Crystal & Space group & System & Method & Site-averaged isomer shift δ$_{IS}$ (rel. to NpAl$_{2}$) [mm/s] \\
\hline
tetragonal Cs$_{4}$NaNp$_{3}$O$_{12}$ & I4/mmm, tetragonal & 237Np Mössbauer parameters & r²SCAN & -62 \\